- Y<sub>3</sub>Ag<sub>8</sub> (space group C2/m, no. 12): r2SCAN nearest neighbours (Ag–Ag) 2.95 Å, nearest neighbours (Y–Ag) 3.01 Å
- Nb<sub>3</sub>Ir<sub>2</sub>In<sub>3</sub> (space group P-62m, no. 189): r2SCAN nearest neighbours (Nb–Ir) 2.75 Å, nearest neighbours (In–In) 2.94 Å
- Li2Cr3(P2O7)2 (space group P-1): r2SCAN+U nearest neighbours (P–O) 1.50 Å, nearest neighbours (Li–O) 1.99 Å, nearest neighbours (Cr–O) 2.02 Å
- Ce<sub>4</sub>N<sub>2</sub>Te<sub>3</sub> (space group Pnma, no. 62): r2SCAN+rVV10 nearest neighbours (Ce–N) 2.29 Å, nearest neighbours (Ce–Te) 3.12 Å
- Fe<sub>3</sub>RhSb<sub>8</sub> (space group P2/m, no. 10): r2SCAN nearest neighbours (Fe–Sb) 2.58 Å, nearest neighbours (Rh–Sb) 2.64 Å
- Pd<sub>2</sub>AuSn<sub>2</sub> (space group P3m1, no. 156): r2SCAN nearest neighbours (Pd–Sn) 2.62 Å, nearest neighbours (Pd–Au) 2.75 Å
- Sr<sub>2</sub>GeCl<sub>6</sub> (space group P2<sub>1</sub>/c, no. 14): r2SCAN+rVV10 nearest neighbours (Ge–Cl) 2.61 Å, nearest neighbours (Sr–Cl) 2.91 Å
- SrMg<sub>2</sub>TcN<sub>4</sub> (space group Pmn2<sub>1</sub>, no. 31): r2SCAN nearest neighbours (Tc–N) 1.84 Å, nearest neighbours (Mg–N) 2.08 Å, nearest neighbours (Sr–N) 2.48 Å
- monoclinic C7H5AgN4 (space group P2_1/c): r2SCAN+rVV10 nearest neighbours (C–H) 1.08 Å, nearest neighbours (N–N) 1.31 Å, nearest neighbours (C–N) 1.34 Å, nearest neighbours (C–C) 1.39 Å, nearest neighbours (Ag–N) 2.25 Å
- LiCoBO<sub>3</sub> (space group P-1, no. 2): r2SCAN+U nearest neighbours (B–O) 1.37 Å, nearest neighbours (Li–O) 1.90 Å, nearest neighbours (Co–O) 1.97 Å
- V<sub>2</sub>Mn<sub>21</sub>C<sub>6</sub> (space group P1, no. 1): r2SCAN nearest neighbours (Mn–C) 2.04 Å, nearest neighbours (Mn–Mn) 2.38 Å, nearest neighbours (V–Mn) 2.45 Å
- Ca<sub>2</sub>LaAg<sub>2</sub>Al<sub>7</sub> (space group R-3m, no. 166): r2SCAN nearest neighbours (Ag–Al) 2.71 Å, nearest neighbours (Al–Al) 2.76 Å, nearest neighbours (Ca–Al) 3.25 Å, nearest neighbours (La–Ag) 3.25 Å
- Ca<sub>3</sub>Zn<sub>2</sub>Bi<sub>4</sub> (space group C2/m, no. 12): r2SCAN+rVV10 nearest neighbours (Zn–Bi) 2.82 Å, nearest neighbours (Ca–Bi) 3.12 Å
- AgSbAsO<sub>6</sub> (space group C2/c, no. 15): r2SCAN nearest neighbours (As–O) 1.81 Å, nearest neighbours (Sb–O) 1.96 Å, nearest neighbours (Ag–O) 2.17 Å
- Ni<sub>2</sub>BiTe (space group P-6m2, no. 187): r2SCAN nearest neighbours (Ni–Ni) 2.55 Å, nearest neighbours (Ni–Te) 2.67 Å, nearest neighbours (Ni–Bi) 2.70 Å
- Ge(N<sub>2</sub>H<sub>6</sub>)F<sub>6</sub>·H<sub>2</sub>O (space group Pnma, no. 62): r2SCAN+rVV10 nearest neighbours (H–O) 0.98 Å, nearest neighbours (N–H) 1.03 Å, nearest neighbours (H–F) 1.67 Å, nearest neighbours (Ge–F) 1.77 Å
- Co<sub>2</sub>AuSe<sub>4</sub> (space group Fd-3m, no. 227): r2SCAN nearest neighbours (Co–Se) 2.39 Å, nearest neighbours (Au–Se) 2.51 Å
- MgZr3N (space group Pm-3m): r2SCAN nearest neighbours (Zr–N) 2.26 Å, nearest neighbours (Mg–Zr) 3.19 Å
- La2Pm3PuN6 (space group C2/m): r2SCAN nearest neighbours (Pu–N) 2.47 Å, nearest neighbours (Pm–N) 2.52 Å, nearest neighbours (La–N) 2.61 Å
- LiTiON (space group Pmmn, no. 59): r2SCAN nearest neighbours (Ti–O) 1.99 Å, nearest neighbours (Li–O) 2.04 Å, nearest neighbours (Ti–N) 2.04 Å
- C-type FeP<sub>3</sub>O<sub>9</sub>: r2SCAN+U nearest neighbours (P–O) 1.48 Å, nearest neighbours (Fe–O) 1.97 Å
- La2ZrRh4As3 (space group P-4m2): r2SCAN nearest neighbours (Rh–As) 2.48 Å, nearest neighbours (Zr–Rh) 2.62 Å, nearest neighbours (La–As) 3.14 Å
- Ca<sub>2</sub>CoNi<sub>3</sub>Ge<sub>4</sub> (space group P-4m2, no. 115): r2SCAN nearest neighbours (Co–Ge) 2.37 Å, nearest neighbours (Ni–Ge) 2.37 Å, nearest neighbours (Ca–Ge) 3.11 Å
- TaRhAuZn (space group P4mm, no. 99): r2SCAN nearest neighbours (Rh–Zn) 2.60 Å, nearest neighbours (Ta–Rh) 2.73 Å, nearest neighbours (Au–Zn) 2.75 Å
- NaInTiCl<sub>6</sub> (space group P312, no. 149): r2SCAN+U+rVV10 nearest neighbours (Ti–Cl) 2.36 Å, nearest neighbours (Na–Cl) 2.73 Å, nearest neighbours (In–Cl) 3.05 Å
- Ca<sub>4</sub>SiP<sub>4</sub> (space group P-43n, no. 218): r2SCAN nearest neighbours (Si–P) 2.25 Å, nearest neighbours (Ca–P) 2.91 Å
- RbSrYCl<sub>6</sub> (space group P-31c, no. 163): r2SCAN+rVV10 nearest neighbours (Y–Cl) 2.64 Å, nearest neighbours (Sr–Cl) 2.88 Å, nearest neighbours (Rb–Cl) 3.24 Å
- Ti2WRh9 (space group P4/mmm): r2SCAN nearest neighbours (Ti–Rh) 2.67 Å, nearest neighbours (Rh–Rh) 2.68 Å, nearest neighbours (W–Rh) 2.68 Å
- In<sub>2</sub>Rh<sub>3</sub>O<sub>8</sub> (space group C2/m, no. 12): r2SCAN nearest neighbours (Rh–O) 1.99 Å, nearest neighbours (In–O) 2.11 Å
- Sr<sub>2</sub>FeHfO<sub>6</sub> (space group Fm-3m, no. 225): r2SCAN+U nearest neighbours (Fe–O) 1.94 Å, nearest neighbours (Hf–O) 2.04 Å, nearest neighbours (Sr–O) 2.82 Å
- SrCaPd<sub>2</sub>Zn (space group Imm2, no. 44): r2SCAN nearest neighbours (Pd–Zn) 2.60 Å, nearest neighbours (Sr–Pd) 3.09 Å, nearest neighbours (Ca–Pd) 3.12 Å
- Y<sub>5</sub>ZrZn<sub>6</sub> (space group Cmmm, no. 65): r2SCAN nearest neighbours (Zr–Zn) 2.94 Å, nearest neighbours (Y–Zn) 3.00 Å